DFT results

DFT-r2SCAN predicts that FeRhPd6 in No. 225 has a bulk modulus of 194 GPa.
DFT-r2SCAN gives Ti2MnIr2AgAl2 in No. 115 a bulk modulus of 205 GPa.